At the r2SCAN level, the (010) surface plane of metavariscite AlPO₄·2H₂O (H termination above O and OH, from the bulk band edges) shows a valence band maximum below the vacuum level of 7.8 eV.
At the HSE06 level, the (100) surface plane of α'-strontium orthosilicate (space group Pnma, #62) (a half-occupied layer of Sr₂O₂ termination above Sr, O, 2 O, Si, Si, 2 O, O, Sr and Sr₂O₂, from the bulk band edges) shows a valence band maximum below the vacuum level of 5.2 eV.
At the r²SCAN+rVV10 level, the (100) surface plane of ordered MgTe₀.₇₅S₀.₂₅ (space group Pmn2₁, #31) (Mg₂TeS termination above Mg, from the bulk band edges) shows a valence band maximum below the vacuum level of 6.0 eV.
According to r2SCAN, the (100) surface plane of Co1 Cr2 Se4 (space group C2/m, #12) (a half-occupied layer of Co termination above Se, from the bulk band edges) has a valence band maximum below the vacuum level of 4.4 eV.
According to HSE06, the (210) surface plane of Gd2 Ge1 O5 (space group Pnma, #62) (3 O termination above 2 O, from the bulk band edges) has a valence band maximum below the vacuum level of 7.0 eV.
At the r2SCAN level, the (201̄) surface plane of ordered Cu₂Hg₀.₆Zn₀.₄SnS₄ (space group C2, #5) (Cu termination above S, Sn and CuS₂, from the bulk band edges) shows a valence band maximum below the vacuum level of 5.3 eV.
According to HSE06, the (201̄) surface plane of O22 Si4 Sr4 Ti5 (space group C2/m, #12) (a half-occupied layer of O termination above TiO₂, from the bulk band edges) has a valence band maximum below the vacuum level of 8.5 eV.
At the r²SCAN+rVV10 level, the (011̄20) surface plane of ordered CdTe₀.₂S₀.₈ (space group R3m, #160) (Cd₅TeS₄ termination above Cd₅TeS₄, from the bulk band edges) shows a valence band maximum below the vacuum level of 5.0 eV.